monoclinic Pt$_{2}$Ru$_{3}$V$_{4}$ (C2/m) by r2SCAN => magnon bandwidth 258 meV